Computed values

YTiNi (space group Pnma) was studied in r2SCAN, where its volume of the conventional unit cell equals 228.5 Å³ and its number of formula units Z equals 4.

Within r2SCAN, Ca₂Pb₃O₈ (space group C2/m) is found to have a volume of the conventional unit cell of 396.6 Å³ and a number of atoms in the cell of 26.